First-principles data

crystal, space group, system, theory, remark, net moment [μB per atom], experiment
MoGe, No. 198, -, r²SCAN, -, 0.0, -
CsCl-type FeV (1 1 0), -, 10.2-Å-thick slab, GGA-PBE, doubtful, 0.2, -
Pd8Ca2B2H, No. 65, -, r2SCAN+rVV10, -, 0.0, -
CdO2H2, No. 33, -, r2SCAN+D4, -, 0.0, -
La2PbS4, No. 81, -, r2SCAN+rVV10, -, 0.0, -
MgB2O4, No. 15, -, r²SCAN, -, 0.0, -
IrLaSb2, No. 129, -, r²SCAN, -, 0.0, -
ThAsN, No. 129, -, r2SCAN+rVV10, -, 0.0, -
CrPI, -, "sheet, bilayer, 0° twist, P at the hollow site", rev-vdW-DF2, -, 0.7, -
AlB6, No. 221, -, GGA-PBE, -, 0.0, -
VBaO2N, No. 99, -, r2SCAN+rVV10, -, 0.0, -
Al2Ni3Ta, No. 164, -, r²SCAN, -, 0.0, -
Cs2BrClF2, No. 123, -, r²SCAN, -, 0.0, -
Fe2PdBr8, C2/m, -, r2SCAN+U+rVV10, -, 0.0, -
PtBiSe, No. 198, -, GGA-PBEsol, -, 0.0, -
SrScSbTe, P4/mmm, -, r2SCAN+rVV10, -, 0.0, -
CoNaH4, No. 63, -, GGA-PBE, -, 0.0, -
Pd9SrSb2P3, No. 189, -, r²SCAN, -, 0.0, -
Bi3NiZr5, No. 193, -, r2SCAN+rVV10, -, 0.0, -
V12P7, No. 174, -, r²SCAN, -, 0.0, -
MnCrO4, No. 65, -, HSE, -, 0.2, "Mn0.5Cr0.5O2 (alloy, orthorhombically distorted rutile, CaCl2 type, Pnnm): saturation moment per atom 0.107 μB"
Nb2N3, No. 62, -, GGA-PBEsol, -, 0.0, -
ReWC, No. 194, -, r²SCAN, -, 0.0, -
AuHgAgI4, No. 82, -, r2SCAN+rVV10, -, 0.0, -